DFT results

Q: What does vdW-DF3-opt2 give for TaNb3Se8 (R3m) (remark: doubtful: the cell and its end members may not have kept one structure)?
A: The energy relative to the composition-weighted average of TaSe2 and NbSe2 in their R3m forms is -1.644 meV atom⁻¹.